DFT results

According to PBEsol, Cs2NaNbSe4 (I-42m) has a static dielectric constant of 8.

According to r²SCAN with spin–orbit coupling, orthorhombic Sr2Ge (Pnma) (remark: The undoped crystal's own electrons and holes change the coefficient by 10 μV/K or more up to 10¹⁸ per cm³ at 600 K and up to 10¹⁹ at 900 K, and the second set's often at heavier doping and lower temperature too. Those values, of which some even have their sign reversed, hang on the gap, and on giving electrons and holes the same relaxation time. r2SCAN usually makes a gap too narrow) has a 600 K thermoelectric power (TEP) without doping of -295 μV K⁻¹ and a 900 K thermoelectric power (TEP) without doping of -266 μV K⁻¹.